Simulation summary

formula	functional	remark	result
amorphous Nb47Ti38Si15 oxide	r2SCAN+rVV10	a learned potential made the glass	vibrational specific heat (harmonic, T = 500 K) 0.685 J g⁻¹ K⁻¹; vibrational specific heat (harmonic, T = 600 K) 0.714 J g⁻¹ K⁻¹
amorphous In₀.₈₇Ge₀.₁₃O₁.₅₆₅	r2SCAN+rVV10	a learned potential made the glass	vibrational specific heat (harmonic, T = 100 K) 0.170 J g⁻¹ K⁻¹; vibrational specific heat (harmonic, T = 150 K) 0.245 J g⁻¹ K⁻¹; vibrational specific heat (harmonic, T = 200 K) 0.301 J g⁻¹ K⁻¹; vibrational specific heat (harmonic, T = 250 K) 0.343 J g⁻¹ K⁻¹; vibrational specific heat (harmonic, T = 300 K) 0.372 J g⁻¹ K⁻¹; vibrational specific heat (harmonic, T = 400 K) 0.410 J g⁻¹ K⁻¹
amorphous Si52B42C6 at 2.485 g/cm³	r2SCAN+rVV10	a learned potential made the glass	vibrational specific heat (harmonic, T = 500 K) 1.06 J g⁻¹ K⁻¹; vibrational specific heat (harmonic, T = 600 K) 1.11 J g⁻¹ K⁻¹
amorphous Ag₈S₆₃Si₂₉	r2SCAN+rVV10	a learned potential made the glass	vibrational specific heat (harmonic, T = 500 K) 0.628 J g⁻¹ K⁻¹; vibrational specific heat (harmonic, T = 600 K) 0.641 J g⁻¹ K⁻¹
amorphous Si₀.₃₇Y₀.₃₄Hf₀.₂₉O₁.₈₃	r2SCAN+rVV10	a learned potential made the glass	vibrational specific heat (harmonic, T = 500 K) 0.497 J g⁻¹ K⁻¹; vibrational specific heat (harmonic, T = 600 K) 0.519 J g⁻¹ K⁻¹
amorphous In67Mg19W14 oxide	r2SCAN+rVV10	a learned potential made the glass	vibrational specific heat (harmonic, T = 500 K) 0.441 J g⁻¹ K⁻¹; vibrational specific heat (harmonic, T = 600 K) 0.454 J g⁻¹ K⁻¹
amorphous Sn₀.₄₂Mg₀.₃Zr₀.₂Zn₀.₀₈O₁.₆₂	r2SCAN+rVV10	a learned potential made the glass	vibrational specific heat (harmonic, T = 100 K) 0.180 J g⁻¹ K⁻¹; vibrational specific heat (harmonic, T = 150 K) 0.282 J g⁻¹ K⁻¹; vibrational specific heat (harmonic, T = 200 K) 0.362 J g⁻¹ K⁻¹; vibrational specific heat (harmonic, T = 250 K) 0.421 J g⁻¹ K⁻¹; vibrational specific heat (harmonic, T = 300 K) 0.464 J g⁻¹ K⁻¹; vibrational specific heat (harmonic, T = 400 K) 0.518 J g⁻¹ K⁻¹
amorphous In₀.₈₄Sn₀.₀₆Ga₀.₀₅Zn₀.₀₅O₁.₅₀₅	r2SCAN+rVV10	a learned potential made the glass	vibrational specific heat (harmonic, T = 500 K) 0.424 J g⁻¹ K⁻¹; vibrational specific heat (harmonic, T = 600 K) 0.435 J g⁻¹ K⁻¹
amorphous Ta72W28 oxide	r2SCAN+rVV10	a learned potential made the glass	vibrational specific heat (harmonic, T = 500 K) 0.354 J g⁻¹ K⁻¹; vibrational specific heat (harmonic, T = 600 K) 0.367 J g⁻¹ K⁻¹
amorphous Si₀.₇₁P₀.₁₈Ge₀.₁₁O₂.₀₉	r2SCAN+rVV10	a learned potential made the glass	vibrational specific heat (harmonic, T = 500 K) 0.905 J g⁻¹ K⁻¹; vibrational specific heat (harmonic, T = 600 K) 0.964 J g⁻¹ K⁻¹
amorphous Si₀.₅₄H₀.₃₄N₀.₁₂ (2.168 g/cc)	r2SCAN+rVV10	a learned potential made the glass	vibrational specific heat (harmonic, T = 500 K) 1.08 J g⁻¹ K⁻¹; vibrational specific heat (harmonic, T = 600 K) 1.15 J g⁻¹ K⁻¹
amorphous Zr₀.₇₂Si₀.₂₁Al₀.₀₇O₁.₉₆₅	r2SCAN+rVV10	a learned potential made the glass	vibrational specific heat (harmonic, T = 500 K) 0.611 J g⁻¹ K⁻¹; vibrational specific heat (harmonic, T = 600 K) 0.636 J g⁻¹ K⁻¹
amorphous H₃₅N₂₅O₁₀Si₃₀ (2.206 g/cc)	r2SCAN+rVV10	a learned potential made the glass	vibrational specific heat (harmonic, T = 100 K) 0.258 J g⁻¹ K⁻¹; vibrational specific heat (harmonic, T = 150 K) 0.424 J g⁻¹ K⁻¹; vibrational specific heat (harmonic, T = 200 K) 0.579 J g⁻¹ K⁻¹; vibrational specific heat (harmonic, T = 250 K) 0.724 J g⁻¹ K⁻¹; vibrational specific heat (harmonic, T = 300 K) 0.853 J g⁻¹ K⁻¹; vibrational specific heat (harmonic, T = 400 K) 1.06 J g⁻¹ K⁻¹
amorphous Ge₁₁In₁₄Te₇₅	r2SCAN+rVV10	a learned potential made the glass	vibrational specific heat (harmonic, T = 500 K) 0.206 J g⁻¹ K⁻¹; vibrational specific heat (harmonic, T = 600 K) 0.207 J g⁻¹ K⁻¹
amorphous Ge₀.₅Se₀.₃Si₀.₂	r2SCAN+rVV10	a learned potential made the glass	vibrational specific heat (harmonic, T = 100 K) 0.222 J g⁻¹ K⁻¹; vibrational specific heat (harmonic, T = 150 K) 0.281 J g⁻¹ K⁻¹; vibrational specific heat (harmonic, T = 200 K) 0.315 J g⁻¹ K⁻¹; vibrational specific heat (harmonic, T = 250 K) 0.335 J g⁻¹ K⁻¹; vibrational specific heat (harmonic, T = 300 K) 0.347 J g⁻¹ K⁻¹; vibrational specific heat (harmonic, T = 400 K) 0.361 J g⁻¹ K⁻¹
amorphous Ge18Sb6Se76	r2SCAN+rVV10	a learned potential made the glass	vibrational specific heat (harmonic, T = 500 K) 0.304 J g⁻¹ K⁻¹; vibrational specific heat (harmonic, T = 600 K) 0.306 J g⁻¹ K⁻¹
amorphous Fe69Co15Ta10Zr6	r²SCAN	a learned potential made the glass	vibrational specific heat (harmonic, T = 100 K) 0.201 J g⁻¹ K⁻¹; vibrational specific heat (harmonic, T = 150 K) 0.265 J g⁻¹ K⁻¹; vibrational specific heat (harmonic, T = 200 K) 0.297 J g⁻¹ K⁻¹; vibrational specific heat (harmonic, T = 250 K) 0.314 J g⁻¹ K⁻¹; vibrational specific heat (harmonic, T = 300 K) 0.324 J g⁻¹ K⁻¹; vibrational specific heat (harmonic, T = 400 K) 0.335 J g⁻¹ K⁻¹
amorphous La₀.₆₁Hf₀.₃₄Ta₀.₀₅O₁.₇₂	r2SCAN+rVV10	a learned potential made the glass	vibrational specific heat (harmonic, T = 500 K) 0.344 J g⁻¹ K⁻¹; vibrational specific heat (harmonic, T = 600 K) 0.352 J g⁻¹ K⁻¹
amorphous Al₀.₄₅Y₀.₂₄Si₀.₁₉Hf₀.₁₂O₁.₆₅₅	r2SCAN+rVV10	a learned potential made the glass	vibrational specific heat (harmonic, T = 100 K) 0.187 J g⁻¹ K⁻¹; vibrational specific heat (harmonic, T = 150 K) 0.298 J g⁻¹ K⁻¹; vibrational specific heat (harmonic, T = 200 K) 0.390 J g⁻¹ K⁻¹; vibrational specific heat (harmonic, T = 250 K) 0.464 J g⁻¹ K⁻¹; vibrational specific heat (harmonic, T = 300 K) 0.521 J g⁻¹ K⁻¹; vibrational specific heat (harmonic, T = 400 K) 0.600 J g⁻¹ K⁻¹
amorphous Si₀.₅Al₀.₄Ge₀.₁O₁.₈	r2SCAN+rVV10	a learned potential made the glass	vibrational specific heat (harmonic, T = 100 K) 0.251 J g⁻¹ K⁻¹; vibrational specific heat (harmonic, T = 150 K) 0.400 J g⁻¹ K⁻¹; vibrational specific heat (harmonic, T = 200 K) 0.526 J g⁻¹ K⁻¹; vibrational specific heat (harmonic, T = 250 K) 0.630 J g⁻¹ K⁻¹; vibrational specific heat (harmonic, T = 300 K) 0.715 J g⁻¹ K⁻¹; vibrational specific heat (harmonic, T = 400 K) 0.841 J g⁻¹ K⁻¹
amorphous Si₀.₇₆Al₀.₂₄OxNy (N/(N+O) = 0.18)	r2SCAN+rVV10	a learned potential made the glass	vibrational specific heat (harmonic, T = 100 K) 0.237 J g⁻¹ K⁻¹; vibrational specific heat (harmonic, T = 150 K) 0.394 J g⁻¹ K⁻¹; vibrational specific heat (harmonic, T = 200 K) 0.529 J g⁻¹ K⁻¹; vibrational specific heat (harmonic, T = 250 K) 0.643 J g⁻¹ K⁻¹; vibrational specific heat (harmonic, T = 300 K) 0.738 J g⁻¹ K⁻¹; vibrational specific heat (harmonic, T = 400 K) 0.881 J g⁻¹ K⁻¹
amorphous Zn₀.₅₅Si₀.₃Ga₀.₁₅O₁.₃₇₅	r2SCAN+rVV10	a learned potential made the glass	vibrational specific heat (harmonic, T = 500 K) 0.663 J g⁻¹ K⁻¹; vibrational specific heat (harmonic, T = 600 K) 0.692 J g⁻¹ K⁻¹
an amorphous solid of 57.7% PbO, 19.4% Bi2O3, 22.9% SiO2 by moles	r2SCAN+rVV10	a learned potential made the glass; the cells have voids	vibrational specific heat (harmonic, T = 500 K) 0.272 J g⁻¹ K⁻¹; vibrational specific heat (harmonic, T = 600 K) 0.280 J g⁻¹ K⁻¹
amorphous Ge₀.₄Zr₀.₄Hf₀.₂O₂	r2SCAN+rVV10	a learned potential made the glass	vibrational specific heat (harmonic, T = 500 K) 0.494 J g⁻¹ K⁻¹; vibrational specific heat (harmonic, T = 600 K) 0.512 J g⁻¹ K⁻¹
amorphous Si₀.₅₈H₀.₄₂ (2.048 g/cc)	r2SCAN+rVV10	a learned potential made the glass	vibrational specific heat (harmonic, T = 500 K) 1.12 J g⁻¹ K⁻¹; vibrational specific heat (harmonic, T = 600 K) 1.19 J g⁻¹ K⁻¹
amorphous Ge₆Se₃₅Si₁₀Te₄₉	r2SCAN+rVV10	a learned potential made the glass; the alloy has partly unmixed	vibrational specific heat (harmonic, T = 100 K) 0.187 J g⁻¹ K⁻¹; vibrational specific heat (harmonic, T = 150 K) 0.214 J g⁻¹ K⁻¹; vibrational specific heat (harmonic, T = 200 K) 0.229 J g⁻¹ K⁻¹; vibrational specific heat (harmonic, T = 250 K) 0.237 J g⁻¹ K⁻¹; vibrational specific heat (harmonic, T = 300 K) 0.242 J g⁻¹ K⁻¹; vibrational specific heat (harmonic, T = 400 K) 0.248 J g⁻¹ K⁻¹
B₁₅Co₆₅Zr₂₀ glass	r²SCAN	a learned potential made the glass	vibrational specific heat (harmonic, T = 100 K) 0.219 J g⁻¹ K⁻¹; vibrational specific heat (harmonic, T = 150 K) 0.295 J g⁻¹ K⁻¹; vibrational specific heat (harmonic, T = 200 K) 0.337 J g⁻¹ K⁻¹; vibrational specific heat (harmonic, T = 250 K) 0.363 J g⁻¹ K⁻¹; vibrational specific heat (harmonic, T = 300 K) 0.380 J g⁻¹ K⁻¹; vibrational specific heat (harmonic, T = 400 K) 0.399 J g⁻¹ K⁻¹
amorphous As5S50Te45	r2SCAN+rVV10	a learned potential made the glass	vibrational specific heat (harmonic, T = 100 K) 0.220 J g⁻¹ K⁻¹; vibrational specific heat (harmonic, T = 150 K) 0.260 J g⁻¹ K⁻¹; vibrational specific heat (harmonic, T = 200 K) 0.281 J g⁻¹ K⁻¹; vibrational specific heat (harmonic, T = 250 K) 0.294 J g⁻¹ K⁻¹; vibrational specific heat (harmonic, T = 300 K) 0.302 J g⁻¹ K⁻¹; vibrational specific heat (harmonic, T = 400 K) 0.310 J g⁻¹ K⁻¹
amorphous Ge₀.₂₉Sn₀.₂₇In₀.₂₃Zn₀.₂₁O₁.₆₇₅	r2SCAN+rVV10	a learned potential made the glass	vibrational specific heat (harmonic, T = 100 K) 0.183 J g⁻¹ K⁻¹; vibrational specific heat (harmonic, T = 150 K) 0.267 J g⁻¹ K⁻¹; vibrational specific heat (harmonic, T = 200 K) 0.332 J g⁻¹ K⁻¹; vibrational specific heat (harmonic, T = 250 K) 0.382 J g⁻¹ K⁻¹; vibrational specific heat (harmonic, T = 300 K) 0.418 J g⁻¹ K⁻¹; vibrational specific heat (harmonic, T = 400 K) 0.466 J g⁻¹ K⁻¹
amorphous Ti₀.₈₄Te₀.₁₆O₂	r2SCAN+rVV10	a learned potential made the glass	vibrational specific heat (harmonic, T = 100 K) 0.223 J g⁻¹ K⁻¹; vibrational specific heat (harmonic, T = 150 K) 0.353 J g⁻¹ K⁻¹; vibrational specific heat (harmonic, T = 200 K) 0.457 J g⁻¹ K⁻¹; vibrational specific heat (harmonic, T = 250 K) 0.535 J g⁻¹ K⁻¹; vibrational specific heat (harmonic, T = 300 K) 0.593 J g⁻¹ K⁻¹; vibrational specific heat (harmonic, T = 400 K) 0.668 J g⁻¹ K⁻¹
amorphous Ga₃₀Ge₃₉Se₃₁	r2SCAN+rVV10	a learned potential made the glass	vibrational specific heat (harmonic, T = 500 K) 0.331 J g⁻¹ K⁻¹; vibrational specific heat (harmonic, T = 600 K) 0.333 J g⁻¹ K⁻¹
amorphous Zr53La26Ti12Si9 oxide	r2SCAN+rVV10	a learned potential made the glass	vibrational specific heat (harmonic, T = 500 K) 0.521 J g⁻¹ K⁻¹; vibrational specific heat (harmonic, T = 600 K) 0.539 J g⁻¹ K⁻¹